GeRuSe (#31) by HSE06 + SOC => intrinsic a-axis thermopower at 600 K -399 μV K⁻¹, intrinsic a-axis thermopower at 900 K -296 μV K⁻¹, Seebeck tensor component Sbb at 600 K without doping -222 μV K⁻¹, Seebeck tensor component Sbb at 900 K without doping -221 μV K⁻¹, thermoelectric power of the undoped crystal parallel to the c axis at 600 K 726 μV K⁻¹, thermoelectric power of the undoped crystal parallel to the c axis at 900 K 521 μV K⁻¹
CuNbO3 (#14) by HSE06 + SOC => S (undoped, highest-σ direction, 900 K) -518 μV K⁻¹, Seebeck coefficient S of the undoped material at 900 K along the axis of second-highest conductivity -908 μV K⁻¹, 900 K undoped thermopower along the axis of third-highest σ -864 μV K⁻¹
SrAg2GeS4 (I222) by r2SCAN + SOC (remark: The undoped crystal's own electrons and holes change the coefficient by 10 μV/K or more up to 10¹⁸ per cm³ at 900 K, and the second set's often at heavier doping and lower temperature too. Those values hang on the gap, and on giving electrons and holes the same relaxation time. r2SCAN usually makes a gap too narrow. HSE06 gives these bands a gap of 1.41 eV) => undoped Seebeck coefficient at 600 K -184 μV K⁻¹, undoped Seebeck coefficient at 900 K -113 μV K⁻¹
Li2La2Si3 (#63) by r2SCAN + SOC (remark: The undoped crystal's own electrons and holes change the coefficient by 10 μV/K or more up to 10²⁰ per cm³ at 300 K, up to 10²¹ at 600 K and up to 10²¹ at 900 K, and the second set's often at heavier doping and lower temperature too. Those values, of which some even have their sign reversed, hang on the overlap, and on giving electrons and holes the same relaxation time. r2SCAN can close a real gap. HSE06 gives these bands no gap) => thermoelectric power of the undoped crystal parallel to the c axis at 300 K -11 μV K⁻¹, thermoelectric power of the undoped crystal parallel to the c axis at 600 K -10 μV K⁻¹, thermoelectric power of the undoped crystal parallel to the c axis at 900 K -6 μV K⁻¹
LuPdAs (#189) by r2SCAN + SOC (remark: The undoped crystal's own electrons and holes change the coefficient by 10 μV/K or more up to 10²⁰ per cm³ at 300 K, up to 10²¹ at 600 K and up to 10²¹ at 900 K, and the second set's often at heavier doping and lower temperature too. Those values, of which some even have their sign reversed, hang on the overlap, and on giving electrons and holes the same relaxation time. r2SCAN can close a real gap. HSE06 gives these bands no gap) => intrinsic a-axis thermopower at 300 K -14 μV K⁻¹, intrinsic a-axis thermopower at 600 K -8 μV K⁻¹, intrinsic a-axis thermopower at 900 K -9 μV K⁻¹, thermoelectric power of the undoped crystal parallel to the c axis at 300 K -2 μV K⁻¹, thermoelectric power of the undoped crystal parallel to the c axis at 600 K 3 μV K⁻¹, thermoelectric power of the undoped crystal parallel to the c axis at 900 K 2 μV K⁻¹
B3 zinc(II) oxide by r2SCAN + SOC (remark: The undoped crystal's own electrons and holes change the coefficient by 10 μV/K or more up to 10¹⁸ per cm³ at 900 K, and the second set's often at heavier doping and lower temperature too. Those values hang on the gap, and on giving electrons and holes the same relaxation time. r2SCAN usually makes a gap too narrow. HSE06 gives these bands a gap of 2.39 eV) => undoped Seebeck coefficient at 600 K -710 μV K⁻¹, undoped Seebeck coefficient at 900 K -447 μV K⁻¹
BaAg2GeSe3S (#1) by r2SCAN + SOC (remark: The undoped crystal's own electrons and holes change the coefficient by 10 μV/K or more up to 10¹⁹ per cm³ at 900 K, and the second set's often at heavier doping and lower temperature too. Those values hang on the gap, and on giving electrons and holes the same relaxation time. r2SCAN usually makes a gap too narrow. HSE06 gives these bands a gap of 1.13 eV) => 300 K undoped thermopower along the axis of third-highest σ -265 μV K⁻¹, 600 K undoped thermopower along the axis of third-highest σ -178 μV K⁻¹, 900 K undoped thermopower along the axis of third-highest σ -131 μV K⁻¹
ScIr3Si7 (#167) by HSE06 + SOC => intrinsic a-axis thermopower at 300 K -67 μV K⁻¹, intrinsic a-axis thermopower at 600 K -61 μV K⁻¹, intrinsic a-axis thermopower at 900 K -39 μV K⁻¹, thermoelectric power of the undoped crystal parallel to the c axis at 300 K 18 μV K⁻¹, thermoelectric power of the undoped crystal parallel to the c axis at 600 K 28 μV K⁻¹, thermoelectric power of the undoped crystal parallel to the c axis at 900 K 29 μV K⁻¹
Ruddlesden-Popper Ba4Zr3S10 (#139) by r2SCAN + SOC (remark: The undoped crystal's own electrons and holes change the coefficient by 10 μV/K or more up to 10¹⁸ per cm³ at 600 K and up to 10¹⁹ at 900 K, and the second set's often at heavier doping and lower temperature too. Those values, of which some even have their sign reversed, hang on the gap, and on giving electrons and holes the same relaxation time. r2SCAN usually makes a gap too narrow. HSE06 gives these bands a gap of 1.18 eV) => undoped Seebeck coefficient at 600 K -489 μV K⁻¹, undoped Seebeck coefficient at 900 K -330 μV K⁻¹
BaLaAuSe2S (#63) by r2SCAN + SOC => undoped Seebeck coefficient at 900 K -228 μV K⁻¹
In3GaO6 (#36) by r2SCAN + SOC (remark: The undoped crystal's own electrons and holes change the coefficient by 10 μV/K or more up to 10¹⁸ per cm³ at 900 K, and the second set's often at heavier doping and lower temperature too. Those values hang on the gap, and on giving electrons and holes the same relaxation time. r2SCAN usually makes a gap too narrow. HSE06 gives these bands a gap of 2.24 eV) => undoped Seebeck coefficient at 900 K -602 μV K⁻¹
TaNiAs (#62) by r2SCAN + SOC (remark: The undoped crystal's own electrons and holes change the coefficient by 10 μV/K or more up to 10²¹ per cm³ at 300 K, up to 10²¹ at 600 K and up to 10²¹ at 900 K, and the second set's often at heavier doping and lower temperature too. Those values hang on the overlap, and on giving electrons and holes the same relaxation time. r2SCAN can close a real gap. HSE06 gives these bands no gap) => intrinsic a-axis thermopower at 300 K 24 μV K⁻¹, intrinsic a-axis thermopower at 600 K 18 μV K⁻¹, intrinsic a-axis thermopower at 900 K 9 μV K⁻¹, Seebeck tensor component Sbb at 300 K without doping 17 μV K⁻¹, Seebeck tensor component Sbb at 600 K without doping 1 μV K⁻¹, Seebeck tensor component Sbb at 900 K without doping -9 μV K⁻¹
Y2GeNbN5 (#36) by r2SCAN + SOC (remark: The undoped crystal's own electrons and holes change the coefficient by 10 μV/K or more up to 10¹⁸ per cm³ at 600 K and up to 10¹⁹ at 900 K, and the second set's often at heavier doping and lower temperature too. Those values, of which some even have their sign reversed, hang on the gap, and on giving electrons and holes the same relaxation time. r2SCAN usually makes a gap too narrow. HSE06 gives these bands a gap of 1.09 eV) => undoped Seebeck coefficient at 300 K -336 μV K⁻¹, undoped Seebeck coefficient at 600 K -211 μV K⁻¹, undoped Seebeck coefficient at 900 K -178 μV K⁻¹
LaCoAl4 (#51) by HSE06 + SOC => undoped Seebeck coefficient at 300 K -11 μV K⁻¹, undoped Seebeck coefficient at 600 K -14 μV K⁻¹, undoped Seebeck coefficient at 900 K -12 μV K⁻¹
Ag6GeO4(SO4) (#141) by r2SCAN + SOC (remark: The undoped crystal's own electrons and holes change the coefficient by 10 μV/K or more up to 10²⁰ per cm³ at 300 K, up to 10²⁰ at 600 K and up to 10²¹ at 900 K, and the second set's often at heavier doping and lower temperature too. Those values, of which some even have their sign reversed, hang on the gap, and on giving electrons and holes the same relaxation time. r2SCAN can close a real gap. HSE06 gives these bands a gap of 0.78 eV) => intrinsic a-axis thermopower at 600 K -27 μV K⁻¹, intrinsic a-axis thermopower at 900 K -51 μV K⁻¹, thermoelectric power of the undoped crystal parallel to the c axis at 600 K -109 μV K⁻¹, thermoelectric power of the undoped crystal parallel to the c axis at 900 K -126 μV K⁻¹
vysotskite (palladium(II) sulfide) (#84) by r2SCAN + SOC (remark: The undoped crystal's own electrons and holes change the coefficient by 10 μV/K or more up to 10¹⁹ per cm³ at 300 K, up to 10²⁰ at 600 K and up to 10²¹ at 900 K, and the second set's often at heavier doping and lower temperature too. Those values, of which some even have their sign reversed, hang on the gap, and on giving electrons and holes the same relaxation time. r2SCAN usually makes a gap too narrow. HSE06 gives these bands a gap of 0.87 eV) => intrinsic a-axis thermopower at 300 K -154 μV K⁻¹, intrinsic a-axis thermopower at 600 K -116 μV K⁻¹, intrinsic a-axis thermopower at 900 K -113 μV K⁻¹, thermoelectric power of the undoped crystal parallel to the c axis at 300 K -126 μV K⁻¹, thermoelectric power of the undoped crystal parallel to the c axis at 600 K -83 μV K⁻¹, thermoelectric power of the undoped crystal parallel to the c axis at 900 K -81 μV K⁻¹
iridium trifluoride (#167) by r2SCAN + SOC (remark: The undoped crystal's own electrons and holes change the coefficient by 10 μV/K or more up to 10¹⁸ per cm³ at 900 K, and the second set's often at heavier doping and lower temperature too. Those values hang on the gap, and on giving electrons and holes the same relaxation time. r2SCAN usually makes a gap too narrow. HSE06 gives these bands a gap of 3.11 eV) => intrinsic a-axis thermopower at 900 K -563 μV K⁻¹, thermoelectric power of the undoped crystal parallel to the c axis at 900 K -555 μV K⁻¹
GeS (P4/nmm) by HSE06 + SOC => intrinsic a-axis thermopower at 600 K 240 μV K⁻¹, intrinsic a-axis thermopower at 900 K 207 μV K⁻¹, thermoelectric power of the undoped crystal parallel to the c axis at 600 K -327 μV K⁻¹, thermoelectric power of the undoped crystal parallel to the c axis at 900 K -342 μV K⁻¹
HgCd3Te4 (#115) by HSE06 + SOC => intrinsic a-axis thermopower at 600 K -495 μV K⁻¹, intrinsic a-axis thermopower at 900 K -323 μV K⁻¹, thermoelectric power of the undoped crystal parallel to the c axis at 600 K -504 μV K⁻¹, thermoelectric power of the undoped crystal parallel to the c axis at 900 K -347 μV K⁻¹
TeSe (P1) by r2SCAN + SOC (remark: The undoped crystal's own electrons and holes change the coefficient by 10 μV/K or more up to 10¹⁸ per cm³ at 600 K and up to 10¹⁹ at 900 K, and the second set's often at heavier doping and lower temperature too. Those values hang on the gap, and on giving electrons and holes the same relaxation time. r2SCAN usually makes a gap too narrow. HSE06 gives these bands a gap of 0.86 eV) => S (undoped, highest-σ direction, 900 K) 140 μV K⁻¹, Seebeck coefficient S of the undoped material at 300 K along the axis of second-highest conductivity -288 μV K⁻¹, Seebeck coefficient S of the undoped material at 600 K along the axis of second-highest conductivity -65 μV K⁻¹
Ba3LaIrO6 (R-3c) by r2SCAN + SOC (remark: The holes are so heavy that they may hop rather than move in bands, which the calculation assumes) => undoped Seebeck coefficient at 900 K -954 μV K⁻¹
SiTe2 (P21/c) by r2SCAN + SOC (remark: The undoped crystal's own electrons and holes change the coefficient by 10 μV/K or more up to 10¹⁸ per cm³ at 900 K, and the second set's often at heavier doping and lower temperature too. Those values hang on the gap, and on giving electrons and holes the same relaxation time. r2SCAN usually makes a gap too narrow. HSE06 gives these bands a gap of 1.17 eV) => undoped Seebeck coefficient at 600 K -155 μV K⁻¹, undoped Seebeck coefficient at 900 K -161 μV K⁻¹
beta-tungsten diphosphide by r2SCAN + SOC (remark: The undoped crystal's own electrons and holes change the coefficient by 10 μV/K or more up to 10²¹ per cm³ at 300 K, up to 10²¹ at 600 K and up to 10²¹ at 900 K, and the second set's often at heavier doping and lower temperature too. Those values hang on the overlap, and on giving electrons and holes the same relaxation time. r2SCAN can close a real gap. HSE06 gives these bands no gap) => thermoelectric power of the undoped crystal parallel to the c axis at 300 K 7 μV K⁻¹, thermoelectric power of the undoped crystal parallel to the c axis at 600 K 12 μV K⁻¹, thermoelectric power of the undoped crystal parallel to the c axis at 900 K 13 μV K⁻¹
RbAuI3 (C2/m) by r2SCAN + SOC (remark: The undoped crystal's own electrons and holes change the coefficient by 10 μV/K or more up to 10¹⁹ per cm³ at 600 K and up to 10²⁰ at 900 K, and the second set's often at heavier doping and lower temperature too. Those values, of which some even have their sign reversed, hang on the gap, and on giving electrons and holes the same relaxation time. r2SCAN usually makes a gap too narrow. HSE06 gives these bands a gap of 0.79 eV) => 300 K undoped thermopower along the axis of third-highest σ 1007 μV K⁻¹, 600 K undoped thermopower along the axis of third-highest σ 645 μV K⁻¹, 900 K undoped thermopower along the axis of third-highest σ 466 μV K⁻¹
Bi2SeS2 (Immm) by r2SCAN + SOC (remark: The undoped crystal's own electrons and holes change the coefficient by 10 μV/K or more up to 10¹⁹ per cm³ at 600 K and up to 10²⁰ at 900 K, and the second set's often at heavier doping and lower temperature too. Those values, of which some even have their sign reversed, hang on the gap, and on giving electrons and holes the same relaxation time. r2SCAN usually makes a gap too narrow. HSE06 gives these bands a gap of 0.41 eV) => thermoelectric power of the undoped crystal parallel to the c axis at 300 K -127 μV K⁻¹, thermoelectric power of the undoped crystal parallel to the c axis at 600 K -184 μV K⁻¹, thermoelectric power of the undoped crystal parallel to the c axis at 900 K -187 μV K⁻¹
hafnium diselenide (#166) by r2SCAN + SOC (remark: The undoped crystal's own electrons and holes change the coefficient by 10 μV/K or more up to 10¹⁸ per cm³ at 600 K and up to 10¹⁹ at 900 K, and the second set's often at heavier doping and lower temperature too. Those values hang on the gap, and on giving electrons and holes the same relaxation time. r2SCAN usually makes a gap too narrow. HSE06 gives these bands a gap of 0.83 eV) => intrinsic a-axis thermopower at 300 K 167 μV K⁻¹, intrinsic a-axis thermopower at 600 K 15 μV K⁻¹, intrinsic a-axis thermopower at 900 K -40 μV K⁻¹, thermoelectric power of the undoped crystal parallel to the c axis at 300 K -658 μV K⁻¹, thermoelectric power of the undoped crystal parallel to the c axis at 600 K -246 μV K⁻¹, thermoelectric power of the undoped crystal parallel to the c axis at 900 K -87 μV K⁻¹
AgCdInS3 (#8) by HSE06 + SOC => S (undoped, highest-σ direction, 900 K) -152 μV K⁻¹, Seebeck coefficient S of the undoped material at 900 K along the axis of second-highest conductivity -595 μV K⁻¹, 900 K undoped thermopower along the axis of third-highest σ -742 μV K⁻¹
Ba4Te3Se (#65) by r2SCAN + SOC => undoped Seebeck coefficient at 900 K -391 μV K⁻¹
RuAsP (#31) by r2SCAN + SOC (remark: The undoped crystal's own electrons and holes change the coefficient by 10 μV/K or more up to 10¹⁸ per cm³ at 600 K and up to 10¹⁹ at 900 K, and the second set's often at heavier doping and lower temperature too. Those values hang on the gap, and on giving electrons and holes the same relaxation time. r2SCAN usually makes a gap too narrow. HSE06 gives these bands a gap of 0.98 eV) => thermoelectric power of the undoped crystal parallel to the c axis at 300 K 738 μV K⁻¹, thermoelectric power of the undoped crystal parallel to the c axis at 600 K 414 μV K⁻¹, thermoelectric power of the undoped crystal parallel to the c axis at 900 K 283 μV K⁻¹
Bi3CuS5 (#12) by HSE06 + SOC => undoped Seebeck coefficient at 300 K -101 μV K⁻¹, undoped Seebeck coefficient at 600 K -55 μV K⁻¹, undoped Seebeck coefficient at 900 K -42 μV K⁻¹
1T-zirconium(IV) sulfide by HSE06 + SOC => undoped Seebeck coefficient at 900 K -72 μV K⁻¹
SrPd3O4 (#223) by r2SCAN + SOC (remark: The undoped crystal's own electrons and holes change the coefficient by 10 μV/K or more up to 10²⁰ per cm³ at 300 K, up to 10²¹ at 600 K and up to 10²¹ at 900 K, and the second set's often at heavier doping and lower temperature too. Those values, of which some even have their sign reversed, hang on the overlap, and on giving electrons and holes the same relaxation time. r2SCAN can close a real gap) => undoped Seebeck coefficient at 300 K -11 μV K⁻¹, undoped Seebeck coefficient at 600 K 17 μV K⁻¹, undoped Seebeck coefficient at 900 K 23 μV K⁻¹